First-principles data

formula	symmetry	functional	result
YRh6In5	No. 65	r2SCAN meta-GGA	Y 4d partial density of states at the Fermi level per eV per Y atom 0.22; Rh 4d partial density of states at the Fermi level per eV per Rh atom 0.43; In 5s partial density of states at the Fermi level per eV per In atom 0.020; In 5p partial density of states at the Fermi level per eV per In atom 0.18
La3Pt2P4	No. 12	r2SCAN meta-GGA	La 5d partial density of states at the Fermi level per eV per La atom 0.70; La 4f partial density of states at the Fermi level per eV per La atom 0.085; Pt 5d partial density of states at the Fermi level per eV per Pt atom 0.15; P 3p partial density of states at the Fermi level per eV per P atom 0.13
Mg6Ni5	Immm	r2SCAN meta-GGA	Ni 3d partial density of states at the Fermi level per eV per Ni atom 0.37
CuPd2PtO6	Cmmm	r2SCAN+U	Cu 3d partial density of states at the Fermi level per eV per Cu atom 0.25; Pd 4d partial density of states at the Fermi level per eV per Pd atom 0.12; Pt 5d partial density of states at the Fermi level per eV per Pt atom 0.56; O 2p partial density of states at the Fermi level per eV per O atom 0.053
Hf2ZrIr2CuAl3	No. 38	r2SCAN meta-GGA	Hf 5d partial density of states at the Fermi level per eV per Hf atom 0.28; Zr 4d partial density of states at the Fermi level per eV per Zr atom 0.34; Ir 5d partial density of states at the Fermi level per eV per Ir atom 0.34; Cu 3d partial density of states at the Fermi level per eV per Cu atom 0.041; Al 3p partial density of states at the Fermi level per eV per Al atom 0.12
LaY2In	No. 44	r2SCAN meta-GGA	La 5d partial density of states at the Fermi level per eV per La atom 0.82; La 4f partial density of states at the Fermi level per eV per La atom 0.11; Y 4d partial density of states at the Fermi level per eV per Y atom 0.88; In 5s partial density of states at the Fermi level per eV per In atom 0.012; In 5p partial density of states at the Fermi level per eV per In atom 0.38
PdPt4B	No. 15	r2SCAN meta-GGA	Pd 4d partial density of states at the Fermi level per eV per Pd atom 0.79; Pt 5d partial density of states at the Fermi level per eV per Pt atom 0.66; B 2p partial density of states at the Fermi level per eV per B atom 0.12
YRh2	No. 194	r2SCAN meta-GGA	Y 4d partial density of states at the Fermi level per eV per Y atom 0.25; Rh 4d partial density of states at the Fermi level per eV per Rh atom 0.70
NiTi3Te6	No. 148	r2SCAN meta-GGA	Ni 3d partial density of states at the Fermi level per eV per Ni atom 0.59; Ti 3d partial density of states at the Fermi level per eV per Ti atom 0.87; Te 5s partial density of states at the Fermi level per eV per Te atom 0.012; Te 5p partial density of states at the Fermi level per eV per Te atom 0.16
BaSr2Ga2Sn2	No. 71	r2SCAN meta-GGA	Ba 5d partial density of states at the Fermi level per eV per Ba atom 0.48; Sr 4d partial density of states at the Fermi level per eV per Sr atom 0.28; Ga 4s partial density of states at the Fermi level per eV per Ga atom 0.042; Ga 4p partial density of states at the Fermi level per eV per Ga atom 0.21; Sn 5s partial density of states at the Fermi level per eV per Sn atom 0.002; Sn 5p partial density of states at the Fermi level per eV per Sn atom 0.16
GdPt2AlSi	No. 129	r2SCAN meta-GGA	Gd 5d partial density of states at the Fermi level per eV per Gd atom 0.72; Gd 4f partial density of states at the Fermi level per eV per Gd atom 0.041; Pt 5d partial density of states at the Fermi level per eV per Pt atom 0.36; Al 3p partial density of states at the Fermi level per eV per Al atom 0.50; Si 3p partial density of states at the Fermi level per eV per Si atom 0.41
Ti9ZnAl2	P4/mmm	r2SCAN meta-GGA	Ti 3d partial density of states at the Fermi level per eV per Ti atom 1.03; Zn 3d partial density of states at the Fermi level per eV per Zn atom 0.015; Al 3p partial density of states at the Fermi level per eV per Al atom 0.15
Sc2NiCuGa4	Amm2	r2SCAN meta-GGA	Sc 3d partial density of states at the Fermi level per eV per Sc atom 0.49; Ni 3d partial density of states at the Fermi level per eV per Ni atom 0.21; Cu 3d partial density of states at the Fermi level per eV per Cu atom 0.066; Ga 4s partial density of states at the Fermi level per eV per Ga atom 0.013; Ga 4p partial density of states at the Fermi level per eV per Ga atom 0.15
Ti2V2In	No. 139	r2SCAN meta-GGA	Ti 3d partial density of states at the Fermi level per eV per Ti atom 1.08; V 3d partial density of states at the Fermi level per eV per V atom 0.84; In 5s partial density of states at the Fermi level per eV per In atom 0.011; In 5p partial density of states at the Fermi level per eV per In atom 0.19
Rh2MnAl	No. 123	r2SCAN meta-GGA	Rh 4d partial density of states at the Fermi level per eV per Rh atom 0.46; Mn 3d partial density of states at the Fermi level per eV per Mn atom 0.50; Al 3p partial density of states at the Fermi level per eV per Al atom 0.13
Ni12Ga3As	P4/mmm	r2SCAN meta-GGA	Ni 3d partial density of states at the Fermi level per eV per Ni atom 0.57; Ga 4s partial density of states at the Fermi level per eV per Ga atom 0.071; Ga 4p partial density of states at the Fermi level per eV per Ga atom 0.088; As 4s partial density of states at the Fermi level per eV per As atom 0.009; As 4p partial density of states at the Fermi level per eV per As atom 0.11
Zr2Zn2Sn	Cmmm	r2SCAN meta-GGA	Zr 4d partial density of states at the Fermi level per eV per Zr atom 0.94; Zn 3d partial density of states at the Fermi level per eV per Zn atom 0.018; Sn 5s partial density of states at the Fermi level per eV per Sn atom 0.018; Sn 5p partial density of states at the Fermi level per eV per Sn atom 0.094
BaPd5Ge3	Cmcm	r2SCAN meta-GGA	Ba 5d partial density of states at the Fermi level per eV per Ba atom 0.37; Pd 4d partial density of states at the Fermi level per eV per Pd atom 0.25; Ge 4s partial density of states at the Fermi level per eV per Ge atom 0.060; Ge 4p partial density of states at the Fermi level per eV per Ge atom 0.48
CuAu5Al4	No. 71	r2SCAN meta-GGA	Cu 3d partial density of states at the Fermi level per eV per Cu atom 0.068; Au 5d partial density of states at the Fermi level per eV per Au atom 0.070; Al 3p partial density of states at the Fermi level per eV per Al atom 0.29
La2CuAg3	No. 69	r2SCAN meta-GGA	La 5d partial density of states at the Fermi level per eV per La atom 1.15; La 4f partial density of states at the Fermi level per eV per La atom 0.14; Cu 3d partial density of states at the Fermi level per eV per Cu atom 0.064; Ag 4d partial density of states at the Fermi level per eV per Ag atom 0.038
Y3RhB7	Cmcm	r2SCAN meta-GGA	Y 4d partial density of states at the Fermi level per eV per Y atom 0.41; Rh 4d partial density of states at the Fermi level per eV per Rh atom 0.44; B 2p partial density of states at the Fermi level per eV per B atom 0.090
Ba2AlSi	No. 38	r2SCAN meta-GGA	Ba 5d partial density of states at the Fermi level per eV per Ba atom 0.41; Al 3p partial density of states at the Fermi level per eV per Al atom 0.37; Si 3p partial density of states at the Fermi level per eV per Si atom 0.12
Sc4Pt3Ga	No. 166	r2SCAN meta-GGA	Sc 3d partial density of states at the Fermi level per eV per Sc atom 0.56; Pt 5d partial density of states at the Fermi level per eV per Pt atom 0.25; Ga 4s partial density of states at the Fermi level per eV per Ga atom 0.038; Ga 4p partial density of states at the Fermi level per eV per Ga atom 0.33
ZrPt3Al2	No. 194	r2SCAN meta-GGA	Zr 4d partial density of states at the Fermi level per eV per Zr atom 0.70; Pt 5d partial density of states at the Fermi level per eV per Pt atom 0.24; Al 3p partial density of states at the Fermi level per eV per Al atom 0.18